Crystal & Symmetry & Theory & Remark & Total magnetic moment [μB per formula unit] \\
\hline
LaIr2 & Fd-3m & DFT (r2SCAN) & - & 0.00 \\
tetragonal Fe2As & - & DFT (r2SCAN) & other calculations of this phase find no net moment & 5.21 \\
KRuO4 & I4_1/a & DFT (r2SCAN) & - & 0.00 \\
K2Ni(O2)2 & Immm & r²SCAN+U & - & 0.00 \\
YThCTe & R3m & DFT (r2SCAN) & - & 0.00 \\
TlCuSe & P4/nmm & r²SCAN+rVV10 & - & 0.00 \\
Tl3SeCl & Cmcm & r²SCAN+rVV10 & - & 0.00 \\
NdP5 & P2_1/m & DFT-PBEsol & other calculations of this phase find no net moment & 3.14 \\
K2BrCl5 & P2_1/m & r²SCAN+rVV10 & - & 0.00 \\
RbLiMoO4 & Cc & DFT (r2SCAN) & - & 0.00 \\
Cu3ZnV4O14 & P1 & r²SCAN+U & the magnetic order is undecided & 1.00 \\
GdPuSe2 & R-3m & r²SCAN+rVV10 & - & 1.38 \\
CuGeON & Pmc2_1 & hybrid DFT (HSE06) & - & 0.00 \\
RbLi2BaH5 & P4/mmm & DFT-PBE & - & 0.00 \\
TlMnVCl6 & C2 & r²SCAN+U+rVV10 & - & 7.00 \\
Ba3V2O3S4 & P6_3 & r²SCAN+rVV10 & the magnetic order is undecided & 2.00 \\
V3S3SeTe2 & Cm & DFT (r2SCAN) & another spin order may be lower & 2.99 \\
CoNi & R-3m & DFT (r2SCAN) & - & 2.5 \\
Co7Ge2 & Im-3m & DFT (r2SCAN) & - & 11.48 \\
LiCdGa & P6_3/mmc & DFT (r2SCAN) & - & 0.00 \\
ZrTi2Ga4 & I4/mmm & DFT (r2SCAN) & - & 0.00 \\
Ca4Mn3Zn & Pmm2 & BEEF-vdW & another spin order may be lower & 10.56 \\
BaLaAlO4 & P2_12_12_1 & r²SCAN+rVV10 & - & 0.00 \\
orthorhombic Y2TiO5 & Pnma & r²SCANh & - & 0.00 \\